We ran r2SCAN+rVV10 on C₁₄H₈Cl₄N₂OS [P1̄] and found that its distance to the convex hull is 329 meV atom⁻¹, its cohesive energy per atom is 4.97 eV/atom and its crystallographic density D_x is 1.79 g/cc. We ran r²SCAN on LaZrAsO [P4/nmm] and found that its enthalpy of formation is -2.2 eV/atom. We ran r²SCAN on a (011)-oriented surface of TiW [Pmmn] (top layer a half layer of Ti, then TiW) and found that its WF is 3.7 eV. We ran r²SCAN on KCu7S4 [P1] and found that its density-of-states mass of conduction electrons is 0.38 m_0, its effective density of states in the conduction band at room temperature is 5.8e+18 cm^-3, its energy separation to the next conduction band is 0.98 eV, its effective hole mass is 1.1 m_0, its m*_DOS,h is 2.5 m_0 and its effective density of states in the valence band at room temperature is 9.8e+19 cm^-3. We ran HSE06 on RbLaS₂ [P6₃/mmc] and found that its computed lowest direct bandgap is 3.813 eV. When pseudowollastonite-type strontium metasilicate is calculated with MS2, the enthalpy of formation is -3.1 eV/atom. Experiment gives it a formation enthalpy of -1633.9 kJ/mol (298 K). When AgGaSiO4 [I-4] is calculated with r²SCAN, the m_n* parallel to the (001) plane is 0.40 m_0 and the electron effective mass along c is 0.42 m_0. When Zn3Ta2O8 [C2/c] (at 600 K) is calculated with r²SCAN, the median mean free path of heat carriers is 40 nm, the median group velocity of heat-carrying phonons is 2.4 km/s and the median lifetime of heat-carrying phonons is 13 ps. When BaRh [Cmcm] is calculated with r²SCAN, the shortest Rh–Rh distance is 2.44 Å and the minimum Ba–Rh interatomic distance is 3.11 Å. When C₆H₆N₄O₈ [P1̄] is calculated with r2SCAN+rVV10 shifted to the HSE06 gap, the long-wavelength refractive index is 1.71, the clamped-ion dielectric permittivity ε(∞) is 2.91, the refractive index at a wavelength of 589 nm is 1.73, the static electronic birefringence is 0.135, the birefringence at a wavelength of 589 nm is 0.144 and the constringence is 39. We ran r²SCAN on Sc₃Co₂Ag [P4/mmm] and found that its minimum Sc–Co interatomic distance is 2.69 Å and its minimum Sc–Ag interatomic distance is 2.99 Å. We ran r2SCAN+U on MgNiSi₂O₆ [C2/c] and found that its average phonon frequency of the Mg atoms is 308 cm^-1, its average phonon frequency of the Ni atoms is 231 cm^-1, its average phonon frequency of the Si atoms is 586 cm^-1 and its average phonon frequency of the O atoms is 528 cm^-1.